Calculated properties

NbW2Mo (Fm-3m, No. 225)
functional: r2SCAN
⟨V_Bader⟩(Nb): 13.8 Å3
⟨V_Bader⟩(W): 17.8 Å3
⟨V_Bader⟩(Mo): 15.6 Å3

In6IrO12 (R-3)
functional: r2SCAN
⟨V_Bader⟩(In): 11.8 Å3
⟨V_Bader⟩(Ir): 10.7 Å3
⟨V_Bader⟩(O): 12.6 Å3

CoIr2Pd (R-3m, No. 166)
functional: r2SCAN
⟨V_Bader⟩(Co): 10.0 Å3
⟨V_Bader⟩(Ir): 15.5 Å3
⟨V_Bader⟩(Pd): 13.7 Å3

YNi2Al (P63/mmc)
functional: r2SCAN
⟨V_Bader⟩(Y): 15.5 Å3
⟨V_Bader⟩(Ni): 20.5 Å3
⟨V_Bader⟩(Al): 9.6 Å3

CrZnAl2 (I-4m2, No. 119)
functional: r2SCAN
⟨V_Bader⟩(Cr): 14.7 Å3
⟨V_Bader⟩(Zn): 17.0 Å3
⟨V_Bader⟩(Al): 13.2 Å3

TiGeTe6 (C2/m, No. 12)
functional: r2SCAN+rVV10
⟨V_Bader⟩(Ti): 10.8 Å3
⟨V_Bader⟩(Ge): 19.1 Å3
⟨V_Bader⟩(Te): 34.7 Å3

Mn3(PO4)2 (P21/c)
functional: r2SCAN+U
⟨V_Bader⟩(Mn): 10.9 Å3
⟨V_Bader⟩(P): 2.8 Å3
⟨V_Bader⟩(O): 14.9 Å3

half-Heusler MgCuBi (F-43m)
functional: r2SCAN
⟨V_Bader⟩(Mg): 7.0 Å3
⟨V_Bader⟩(Cu): 20.6 Å3
⟨V_Bader⟩(Bi): 36.7 Å3

Ag3NiF7 (C2/m)
functional: r2SCAN+U
⟨V_Bader⟩(Ag): 16.3 Å3
⟨V_Bader⟩(Ni): 8.4 Å3
⟨V_Bader⟩(F): 12.9 Å3

tantalum dioxide (TaO2) (Pbca, No. 61)
functional: r2SCAN
⟨V_Bader⟩(Ta): 10.2 Å3
⟨V_Bader⟩(O): 12.3 Å3

LaCrGeO5 (Pbam, No. 55)
functional: r2SCAN+U
⟨V_Bader⟩(La): 17.4 Å3
⟨V_Bader⟩(Cr): 7.6 Å3
⟨V_Bader⟩(Ge): 7.3 Å3
⟨V_Bader⟩(O): 12.7 Å3

Fe3CoGa (Cm, No. 8)
functional: r2SCAN
⟨V_Bader⟩(Fe): 11.6 Å3
⟨V_Bader⟩(Co): 12.1 Å3
⟨V_Bader⟩(Ga): 12.9 Å3